First-principles data

| compound | space group | system | method | remark | result |
|---|---|---|---|---|---|
| C17H20O3 | P-1 | - | r²SCAN+rVV10 shifted to the HSE06 gap | - | refractive index in the long-wavelength limit 1.69; optical dielectric constant 2.86; index of refraction at 589 nm 1.72; long-wavelength birefringence 0.237; birefringence at a wavelength of 589 nm 0.272; Abbe number 30 |
| Ag2Mo5 | I4/mmm | - | PBEsol | - | formation enthalpy 0.27 eV/atom |
| Nb2Ca4O9 | P-3c1 | without spin polarization | r2SCAN | - | theoretical density 4.04 g/cm3; atomization energy per atom 6.35 eV/atom |
| LaBaON | Pca21 | - | r2SCAN | - | density of states effective mass for electrons 0.46 m_0; conduction band effective density of states Nc at room temperature 7.9e+18 per cm³; energy offset of the second conduction band from the first 0.29 eV; effective mass (holes) 2.0 m_0; mdh* 2.0 m_0; NV (300 K) 7.3e+19 per cm³ |
| Zr3B4N | R-3m | - | r2SCAN | - | net magnetic moment μ 0.00 μB per atom |
| Pd2NiTi | P4/mmm | - | r2SCAN | - | real part of the dielectric function at 633 nm 6.9; absorptive part ε2 of the complex permittivity for 633 nm light 48 |
| amorphous As23Si16Sb12Te44.1Se4.9 | - | - | r²SCAN+D3 | a learned potential made the glass | energy of formation per atom 0.012 eV/atom |
| ordered SnSe1.5S0.5 | P-1 | - | r²SCAN+rVV10 | - | in-plane conduction-band effective mass 0.32 m_0; density of states effective mass for electrons 0.64 m_0; conduction band effective density of states Nc at room temperature 1.3e+19 per cm³; energy offset of the second conduction band from the first 0.01 eV; effective mass (holes) 1.0 m_0; in-plane mh* 1.0 m_0 |
| Ni4BiO8 | R-3 | - | r²SCAN+U | - | occupation n_6s per Bi atom 1.2; occupied Bi 6s band centre relative to EF -9.63 eV; occupation n_6p per Bi atom 1.1; occupied Bi 6p band centre relative to EF -5.17 eV; occupation n_3d per Ni atom 8.1; occupied Ni 3d band centre relative to EF -3.48 eV |
| orthorhombic beryllium silicon nitride | - | - | GW (G₀W₀@r²SCAN) | - | theoretical min. direct gap 7.186 eV |
| Pd7ZnBi2As2 | C2/m | - | r2SCAN | - | distance between the nearest palladium and arsenic atoms 2.46 Å; Pd–Pd nearest-neighbor distance 2.74 Å; distance between the nearest palladium and zinc atoms 2.74 Å; distance between the nearest palladium and bismuth atoms 2.82 Å |
| 4H-SiC | P63mc | interstitial N next to interstitial N | HSE06 | the host may rearrange around N_i–N_i(+2) | defect magnetic moment μ in the q = +2 state 0 μB |
| IrBiBa2O6 | P-1 | (1 0 0) face, top layer a half layer of Bi, then O, from the bulk band edges | r2SCAN | - | surface electron affinity (EA) 2.88 eV |
| CdPtPd2 | Cmmm | - | r2SCAN | - | unscreened Drude plasma energy 6.09 eV; lowest principal unscreened plasma frequency 5.21 eV; −Re(ε)/Im(ε) at a wavelength of 633 nm 0.66; solar absorptance at zero transmittance 30 %; visible light transmission (VLT) through a 10 nm film 27 %; spectral width of the indefinite-permittivity range 0.00 eV |
| PtO2 | P63mc | - | r²SCAN+rVV10 | - | Pugh's ratio B/G 1.67; longitudinal wave velocity 4.00 km s⁻¹; shear wave velocity 2.31 km s⁻¹; Debye velocity 2.56 km s⁻¹; θD 337 K; κph,min 0.94 W/m-K |
| NbGaF6 | Fm-3m | - | vdW-DF | - | average volume per atom 23.3 Å³ per atom |
| CuInO2(01-12) (R-3m) covered by HfN(100) (Fm-3m) | - | - | r²SCAN+rVV10 | this method failed a lab check: work of separation | work of separation 2.14 J/m² |
| Ba4Al3TiO20P4F4 | P-1 | - | HSE06 | - | maximum magnitude of the atomic-sphere moment μ(O) 0.74 μB; maximum magnitude of the atomic-sphere moment μ(Ti) 0.12 μB |
| Co5Ga | Cmmm | - | r2SCAN | - | Co–Co nearest-neighbor distance 2.41 Å; distance between the nearest cobalt and gallium atoms 2.47 Å |
| WMn2B4 | Immm | - | r2SCAN | - | volume-specific absorption cross-section σ_abs/V of a small sphere in H₂O (400–700 nm) 14 μm²/μm³; volume-specific absorption cross-section σ_abs/V of a small sphere in H₂O (700–1350 nm) 4.9 μm²/μm³ |
| ordered Mg0.5Cd0.5S | Pna21 | - | r2SCAN | - | band gap pressure coefficient 63.8 meV/GPa; theoretical dE_g/d ln V -3.83 eV; theoretical volume deformation potential of the minimum direct band gap -3.83 eV; inverse volume compressibility 60.0 GPa |
| Tc2La2O7 | Fd-3m | (2 1 1) face | r2SCAN | - | surface energy 1.53 J/m² |
| germanium sitting on aluminum or indium sites where the In0.5Al0.5As layer meets the underlying InP(001) | - | at a coverage of 0.72 × 10¹⁴ atoms cm⁻² | r2SCAN | - | energy of segregation to the interface from within InP -0.06 eV; energy of segregation to the interface from within In0.5Al0.5As 0.00 eV |
| Bi2Si3S9 | P63/m | - | HSE06+D3 | - | net magnetic moment μ 0.00 μB per atom |
| ZnAl2SeS3 | P1 | at 300 K | r2SCAN | - | a-axis phonon thermal conductivity κph 11 W/m-K; lattice thermal conductivity along the b axis 11 W/m-K; κL,c 12 W/m-K |
| Tl2PdCl3Br | Amm2 | +1.6% uniaxial strain along [001] | HSE06 | - | theoretical bandgap energy 1.97 eV |
| BaAs2O6 | C2/c | O monovacancy (V(O)), at (0.18, 0.38, 0.04), Wyckoff 8f | r²SCAN with HSE06 band edges | further charges may be stable | zero-phonon energy for hole capture at a centre of charge +1 2.56 eV; reorganization energy for hole capture by the q = +1 defect 1.82 eV; mean phonon energy ħω for hole capture at q = +1 50 meV; Huang–Rhys factor S (lower bound, hole capture, q = +1) 36.5; classical hole capture barrier from the configuration coordinate diagram (initial charge +1) 0.08 eV |
| Al2CoFe | P4/mmm | double counting: fixed, bands: r2scan, kelvin: 600 | r²SCAN+DMFT at 600 K with a fixed double counting, paramagnetic | - | Eg (DMFT, paramagnetic) 0.0 eV; DMFT mass renormalization 1.46; Sommerfeld constant per formula unit calculated within DMFT 7.8 mJ/(mol K²); largest long-lived local moment along one axis in paramagnetic DMFT 0.34 μB; largest instantaneous local magnetic moment along one axis from DMFT 1.59 μB |
| RuRh5 | P4/mmm | - | r2SCAN | - | modulus of rigidity 175 GPa; elastic modulus (E) 438 GPa; transverse contraction ratio 0.25; theoretical density 12.5 g/cm3; inverse volume compressibility 291 GPa; universal elastic anisotropy (AU) 0.24 |
| InSe | C2/m | -0.75% biaxial strain in the (100) plane | rVV10 | doubtful: it relaxed to a cell whose proportions differ from the given one's by over 8% | lowest ω_opt(Γ) (< 0 if imaginary) 49.36 1/cm |
| CdSbO2I | P21/m | - | r2SCAN | - | average volume per atom 21.1 Å³ per atom |
| Ga3Pt | Cmcm | - | r2SCAN | - | real part of the dielectric function at 633 nm 2.5; absorptive part ε2 of the complex permittivity for 633 nm light 31 |